Calculated properties

ZnMgK2F6 (Fm-3m) | WC | E_f: -3.07 eV/atom